| Formula | Symmetry | System | Method | Result |
|---|---|---|---|---|
| Li$_4$MgNi$_3$O$_8$ | R$\bar{3}$m | double counting: following, kelvin: 600 | PBEsol+DMFT at 600 K, paramagnetic | DMFT bandgap E$_g$ in the PM phase 0.0 eV; m*/m$_{band}$ (DMFT) 2.3; DMFT electronic specific heat coefficient per formula unit 48.5 mJ/(mol K²); DMFT long-time local moment along one axis in the paramagnetic state, maximum over sites 0.6 Bohr magnetons; largest instantaneous local magnetic moment along one axis from DMFT 1.28 Bohr magnetons |
| TiTaO4 | Cmmm | double counting: following, kelvin: 600 | PBEsol+DMFT at 600 K, paramagnetic | DMFT bandgap E$_g$ in the PM phase 0.0 eV; m*/m$_{band}$ (DMFT) 4.4; DMFT electronic specific heat coefficient per formula unit 59.2 mJ/(mol K²); DMFT long-time local moment along one axis in the paramagnetic state, maximum over sites 0.8 Bohr magnetons; largest instantaneous local magnetic moment along one axis from DMFT 1.33 Bohr magnetons |
| NaTiSb | P4/nmm | double counting: fixed, kelvin: 600 | PBEsol+DMFT at 600 K with a fixed double counting, paramagnetic | DMFT bandgap E$_g$ in the PM phase 0.0 eV; m*/m$_{band}$ (DMFT) 1.8; DMFT electronic specific heat coefficient per formula unit 18.6 mJ/(mol K²); DMFT long-time local moment along one axis in the paramagnetic state, maximum over sites 0.8 Bohr magnetons; largest instantaneous local magnetic moment along one axis from DMFT 1.80 Bohr magnetons |
| Ti3SnH | Pm-3m | double counting: fixed, kelvin: 600 | PBEsol+DMFT at 600 K with a fixed double counting, paramagnetic | DMFT bandgap E$_g$ in the PM phase 0.0 eV; m*/m$_{band}$ (DMFT) 1.3; DMFT electronic specific heat coefficient per formula unit 22.7 mJ/(mol K²); DMFT long-time local moment along one axis in the paramagnetic state, maximum over sites 0.3 Bohr magnetons; largest instantaneous local magnetic moment along one axis from DMFT 1.66 Bohr magnetons |
| FeRhS$_4$ | P2$_1$/c | - | PBEsol+DMFT at 600 K with a fixed double counting, paramagnetic | DMFT bandgap E$_g$ in the PM phase 0.0 eV; m*/m$_{band}$ (DMFT) 1.3; DMFT electronic specific heat coefficient per formula unit 19.3 mJ/(mol K²); largest instantaneous local magnetic moment along one axis from DMFT 1.59 Bohr magnetons; DMFT long-time local moment along one axis in the paramagnetic state, maximum over sites 0.4 Bohr magnetons |
| 1T-FeI$_2$ | - | double counting: following, kelvin: 600 | PBEsol+DMFT at 600 K with no U on the anions, paramagnetic | DMFT bandgap E$_g$ in the PM phase 2.4 eV; DMFT long-time local moment along one axis in the paramagnetic state, maximum over sites 3.8 Bohr magnetons; largest instantaneous local magnetic moment along one axis from DMFT 3.87 Bohr magnetons |
| rutile-type RhO$_2$ | - | double counting: following, kelvin: 600 | PBEsol+DMFT at 600 K, paramagnetic | DMFT bandgap E$_g$ in the PM phase 0.0 eV; m*/m$_{band}$ (DMFT) 1.3; DMFT electronic specific heat coefficient per formula unit 6.3 mJ/(mol K²); DMFT long-time local moment along one axis in the paramagnetic state, maximum over sites 0.3 Bohr magnetons; largest instantaneous local magnetic moment along one axis from DMFT 1.36 Bohr magnetons |
| CoPd3 | Pm-3m | double counting: fixed, kelvin: 600 | PBEsol+DMFT at 600 K with a fixed double counting, paramagnetic | DMFT bandgap E$_g$ in the PM phase 0.0 eV; DMFT long-time local moment along one axis in the paramagnetic state, maximum over sites 1.9 Bohr magnetons; largest instantaneous local magnetic moment along one axis from DMFT 2.00 Bohr magnetons |